r2SCAN run on Ra4Cu2Sc2O9 [Fmmm] finished: distance to the convex hull = 0.0 meV per atom, cohesive energy Ec = 5.39 eV/atom, calculated density = 7.41 g cm⁻³, formation energy with SOC = -2.612 eV/atom
r2SCAN run on Na2(O2)Cl [C2/m, no. 12] finished: distance to the convex hull = 7 meV per atom, cohesive energy Ec = 3.17 eV/atom, calculated density = 2.22 g cm⁻³
r2SCAN+U+rVV10 run on KCdCrCl6 [P-31c] finished: distance to the convex hull = 26 meV per atom, calculated density = 2.85 g cm⁻³
r2SCAN run on YGG (Y3Ga5O12) finished: distance to the convex hull = 0.0 meV per atom, cohesive energy Ec = 5.85 eV/atom, calculated density = 5.79 g cm⁻³; vs observed: density = 5.799 g/cm³ (garnet)
r2SCAN+U+rVV10 run on Cs3Cd2MnBr9 [P-3m1, no. 164] finished: distance to the convex hull = 20 meV per atom, calculated density = 4.77 g cm⁻³
r2SCAN run on CuCdGaS3 [Cm] finished: distance to the convex hull = 28 meV per atom, cohesive energy Ec = 3.49 eV/atom, calculated density = 4.58 g cm⁻³
r2SCAN+rVV10 run on LiGdBr4 [I41/a, no. 88] finished: distance to the convex hull = 33 meV per atom, cohesive energy Ec = 3.93 eV/atom, calculated density = 4.95 g cm⁻³
r2SCAN run on Na2PmYS4 [P2/m, no. 10] (remark: 4f levels left out) finished: distance to the convex hull = 4 meV per atom, calculated density = 3.62 g cm⁻³
r2SCAN+U+rVV10 run on Mg3VCl8 [R-3m, no. 166] finished: distance to the convex hull = 0.0 meV per atom, calculated density = 2.56 g cm⁻³
r2SCAN+rVV10 run on Rb2AuAs [Cmcm, no. 63] finished: distance to the convex hull = 0.0 meV per atom, cohesive energy Ec = 2.72 eV/atom, calculated density = 5.78 g cm⁻³, formation energy with SOC = -0.580 eV/atom
r2SCAN+rVV10 run on C15H16O4 [P21, no. 4] finished: distance to the convex hull = 217 meV per atom, cohesive energy Ec = 4.92 eV/atom, calculated density = 1.37 g cm⁻³
r2SCAN run on YCu4Au3O12 [Im-3, no. 204] finished: distance to the convex hull = 0.0 meV per atom, cohesive energy Ec = 4.10 eV/atom, calculated density = 9.06 g cm⁻³, formation energy with SOC = -0.908 eV/atom
r2SCAN+rVV10 run on CsPbSbBr6 [P312] finished: distance to the convex hull = 73 meV per atom, cohesive energy Ec = 2.81 eV/atom, calculated density = 4.18 g cm⁻³, formation energy with SOC = -1.039 eV/atom
r2SCAN run on HgGeF6 [R-3] finished: distance to the convex hull = 0.0 meV per atom, cohesive energy Ec = 3.48 eV/atom, calculated density = 6.00 g cm⁻³, formation energy with SOC = -2.268 eV/atom
r2SCAN+rVV10 run on matlockite-type PbIF finished: distance to the convex hull = 0.0 meV per atom, cohesive energy Ec = 3.50 eV/atom, calculated density = 7.43 g cm⁻³, formation energy with SOC = -1.573 eV/atom
r2SCAN+rVV10 run on FrKAuSb [P21/m, no. 11] finished: distance to the convex hull = 0.0 meV per atom, calculated density = 6.43 g cm⁻³, formation energy with SOC = -0.574 eV/atom
r2SCAN+U+rVV10 run on Ag2MoCl6 [P-1, no. 2] finished: distance to the convex hull = 31 meV per atom, calculated density = 4.21 g cm⁻³
r2SCAN+rVV10 run on CsTlAl2Cl8 [R-3, no. 148] finished: distance to the convex hull = 10 meV per atom, cohesive energy Ec = 3.67 eV/atom, calculated density = 3.10 g cm⁻³, formation energy with SOC = -1.898 eV/atom
r2SCAN+rVV10 run on NaTlTcBr6 [P-31c, no. 163] finished: distance to the convex hull = 51 meV per atom, cohesive energy Ec = 3.03 eV/atom, calculated density = 4.59 g cm⁻³, formation energy with SOC = -0.892 eV/atom
r2SCAN run on Rb2IrAgH6 [P-3m1, no. 164] finished: distance to the convex hull = 14 meV per atom, cohesive energy Ec = 2.89 eV/atom, calculated density = 4.81 g cm⁻³, formation energy with SOC = -0.337 eV/atom
r2SCAN run on BaMgBe2(BO3)2F2 [P-3c1, no. 165] finished: distance to the convex hull = 0.0 meV per atom, cohesive energy Ec = 6.21 eV/atom, calculated density = 3.97 g cm⁻³
r2SCAN run on Na3VOS3 [Pnma, no. 62] finished: distance to the convex hull = 0.0 meV per atom, cohesive energy Ec = 4.02 eV/atom, calculated density = 2.29 g cm⁻³
r2SCAN run on TlCdO(PO4) [C2/c, no. 15] finished: distance to the convex hull = 43 meV per atom, cohesive energy Ec = 4.26 eV/atom, calculated density = 6.74 g cm⁻³, formation energy with SOC = -1.655 eV/atom
r2SCAN+rVV10 run on (O2)SnF5 [C2, no. 5] finished: distance to the convex hull = 0.0 meV per atom, cohesive energy Ec = 3.43 eV/atom, calculated density = 3.77 g cm⁻³, formation energy with SOC = -1.723 eV/atom
r2SCAN+rVV10 run on Cs4GeCl6 [R-3c, no. 167] finished: distance to the convex hull = 25 meV per atom, cohesive energy Ec = 3.35 eV/atom, calculated density = 3.49 g cm⁻³
r2SCAN+rVV10 run on C10H12O4 [P21/c, no. 14] finished: distance to the convex hull = 193 meV per atom, cohesive energy Ec = 4.83 eV/atom, calculated density = 1.50 g cm⁻³
r2SCAN+rVV10 run on TlPuCl4 [C2/c, no. 15] finished: distance to the convex hull = 76 meV per atom, cohesive energy Ec = 3.92 eV/atom, calculated density = 5.39 g cm⁻³, formation energy with SOC = -1.982 eV/atom
r2SCAN+U run on Mn13Fe3O32 [C2/m, no. 12] finished: distance to the convex hull = 120 meV per atom, calculated density = 4.43 g cm⁻³
r2SCAN+rVV10 run on HoPo [Fm-3m, no. 225] (remark: One compound that might be among its lowest competing phases, Ho8Po3 (structure by analogy, space group C2/m, with 44 atoms in its primitive cell), went uncalculated, so the energy above the hull may be too low) finished: distance to the convex hull = 81 meV per atom
r2SCAN+U+rVV10 run on CuFeBr3Cl [P1, no. 1] finished: distance to the convex hull = 82 meV per atom, calculated density = 4.08 g cm⁻³
r2SCAN run on TlIrF6 [R-3] finished: distance to the convex hull = 0.0 meV per atom, cohesive energy Ec = 3.65 eV/atom, calculated density = 6.80 g cm⁻³, formation energy with SOC = -1.843 eV/atom
r2SCAN+U run on Na2AlVF7 [Imma, no. 74] finished: distance to the convex hull = 14 meV per atom, calculated density = 3.19 g cm⁻³